First-principles data

Compound & Space group & Case & Theory & Remark & Result \\
\hline
SSn$_5$Te$_4$ & R3m, #160 & - & SevenNet-l3i5 (machine-learned potential) & without LO-TO splitting & highest-frequency Γ mode without LO–TO splitting 178 cm-1 \\
CoFe$_2$O$_{24}$P$_6$V$_3$ & P1, #1 & - & r2SCAN+U & - & E_above_hull 41 meV atom⁻¹; theoretical density 3.44 g/cm³ \\
calcium palladium gallium silicide (Ca$_2$Pd$_3$GaSi$_4$) & P$\bar{4}$m2, #115 & (100) surface plane, CaPd$_2$Si$_2$-terminated, with CaPdGaSi$_2$ beneath and, on the other side, CaPdGaSi$_2$-terminated, with CaPd$_2$Si$_2$ beneath & r²SCAN & - & surface energy γ̄ (mean of top and bottom surfaces) 1.14 J/m^2; azimuthally averaged mean surface stress (tensile > 0) 1.9 N/m \\
RbPrCdS3 & Cmcm & - & r2SCAN+rVV10 & - & E$_f$ -1.63 eV atom⁻¹ \\
lanthanum uranium selenide (La$_2$U$_2$Se$_9$) & Pmma, #51 & - & r2SCAN+rVV10 & - & J$_s$ 0.15 T; degree of spin polarisation at the Fermi energy 58 % \\
B$_2$MnO$_5$Sr & Pbca, #61 & - & HSE & - & calculated lowest direct bandgap 5.19 eV \\
CaRhIrAl2 & P4/nmm & - & r²SCAN & - & 4d-projected electron count per Rh site in the occupied bands 8.6; occupied Rh 4d band centre relative to E$_F$ -2.38 eV; 5d-projected electron count per Ir site in the occupied bands 8.4; occupied Ir 5d band centre relative to E$_F$ -2.64 eV; 3p-projected electron count per Al site in the occupied bands 2.1; occupied Al 3p band centre relative to E$_F$ -3.26 eV \\
barium indium ruthenium oxide (BaIn$_2$RuO$_6$) & P6$_3$/mmc, #194 & - & r²SCAN & the magnetic order is undecided & net spin moment 0.00 μB/atom \\
monoclinic TaSb$_2$ (10$\bar{1}$) on a tetragonal Sr$_4$As$_2$O (001) substrate & - & - & r2SCAN+rVV10 & this method failed a lab check: work of separation & ideal work of separation (W$_{sep}$) 0.84 J/m^2 \\
Sc-Rh-Pt-Zn compound Sc$_4$RhPt$_2$Zn & R$\bar{3}$m, #166 & (01$\bar{1}$2) surface plane, terminated by 2 Sc, with 2 Pt beneath & r²SCAN & - & work function 2.73 eV \\
AgCuPu2O8 & P-1 & - & r2SCAN shifted to the HSE06 gap & - & refractive index in the long-wavelength limit 2.87; high-frequency relative permittivity 8.26; RI at 589 nm 3.91; long-wavelength birefringence 0.471; refractive-index anisotropy at 589 nm 2.458; photon energy hν at the 1 per micron onset of direct absorption 1.84 eV \\
Sc-Mg-Ni compound ScMgNi$_2$ & P4/mmm, #123 & - & r²SCAN & - & shear modulus G 42.9 GPa; Young's modulus E 113 GPa; Poisson's ratio 0.32; theoretical density 5.26 g/cm³; inverse volume compressibility 102 GPa; universal anisotropy index A^U 0.87 \\